Calculated properties

Bi2RuScO6 (P4/mmm, no. 123); PBEsol; volume of the unit cell 125.7 Å³; number of formula units Z 1
CsSbSe2 (P2_1/c, no. 14); r²SCAN+D3; volume of the unit cell 567.7 Å³; number of atoms in the cell 16
Dy2NiPtO6 (P2_1/c, no. 14); r²SCAN+U; volume of the unit cell (Z = 2) 227.6 Å³
SrRh5P2 (Immm, no. 71); vdW-DF3-opt2; volume of the unit cell 252.7 Å³; number of formula units Z 2
nickel trialuminide (Pmmm, no. 47); r²SCAN; volume of the unit cell 55.11 Å³; number of formula units Z 1; volume per atom 13.78 Å³
AgInSnTe4 (I-4, no. 82); LDA; volume of the unit cell 449.7 Å³; number of formula units Z 2
Hg2GeBi4 (Pm); r²SCAN+rVV10; volume of the unit cell (70 atoms) 2210 Å³
NbMo2ReS8 (Pmm2, no. 25); r²SCAN+D3(BJ); volume of the unit cell 214.8 Å³; number of formula units Z 1
MgGd2Al3 (P63/mmc); PBE+U; volume of the unit cell (Z = 2) 263.5 Å³
CoCu2Pd6 (Immm); MACE-MPA-0 (machine-learned potential); volume of the unit cell 258.5 Å³; number of atoms in the cell 18
hexagonal cesium nickel fluoride; PBE+U; volume of the unit cell (Z = 2) 183.8 Å³
SiGe (P-6m2, no. 187); PET-OMat-S (machine-learned potential); volume of the unit cell 175.6 Å³; number of formula units Z 4; volume per atom 21.96 Å³
In2AlAs3 (Cmc2_1, no. 36); r²SCAN+rVV10; volume of the unit cell 626.6 Å³; number of formula units Z 4
thallium antimony sulfide (R-3, no. 148); r²SCAN; volume of the unit cell (hexagonal axes, Z = 18) 2082 Å³; volume per atom 28.91 Å³
Pb2SnSeTe2 (Cm, no. 8); r²SCAN; volume of the unit cell (Z = 4) 783.4 Å³
Cu2InSb (Pmma, no. 51); LDA; volume of the unit cell 144.2 Å³; number of atoms in the cell 8
SbAlI6 (C2/m); rev-vdW-DF2; volume of the unit cell 1337 Å³; number of formula units Z 4
K2PH2 (Imm2, no. 44); PBEsol; volume of the unit cell (20 atoms) 468.2 Å³
lanthanum copper oxytelluride (P4/nmm, no. 129); r²SCAN+rVV10; volume of the unit cell 160.9 Å³; number of formula units Z 2
NiCo3Al4 (P4/mmm); PBEsol; volume of the unit cell (8 atoms) 91.06 Å³
cubic zinc telluride; HSEsol; volume of the unit cell (Z = 4) 224.1 Å³; volume per atom 28.01 Å³
TiNbRuAl5 (P4/mmm, no. 123); PBEsol+SOC; volume of the unit cell 121.3 Å³; number of formula units Z 1; volume per atom 15.16 Å³
Y2Zn2Al (Immm, no. 71); r²SCAN; volume of the unit cell 214.0 Å³; number of atoms in the cell 10
LaZn3N3 (P6_3/mmc, no. 194); r²SCAN; volume of the unit cell 186.3 Å³; number of atoms in the cell 14
NaLi2Zn3P3 (R3m, no. 160); r²SCAN; volume of the unit cell (hexagonal axes, 27 atoms) 430.4 Å³; volume per atom 15.94 Å³
MnGeOSe (P2_1/c, no. 14); r²SCAN; volume of the unit cell (32 atoms) 607.0 Å³
ScB3S6 (P-6c2, no. 188); r²SCAN+rVV10; volume of the unit cell (20 atoms) 447.0 Å³
Mg2ZnTe3 (Imm2, no. 44); r²SCAN+rVV10; volume of the unit cell (Z = 2) 379.2 Å³
RbK2Ta(O2)4 (I-42m, no. 121); r²SCAN+rVV10; volume of the unit cell 367.0 Å³; number of atoms in the cell 24
KAgAl2S4 (I-42m); PBEsol; volume of the unit cell (Z = 2) 367.7 Å³
cubic calcium fluoride; r²SCAN; volume of the unit cell (12 atoms) 160.9 Å³; volume per atom 13.41 Å³
Au3Ag3Sn2 (P-6m2, no. 187); HSE06; volume of the unit cell 152.3 Å³; number of formula units Z 1; volume per atom 19.03 Å³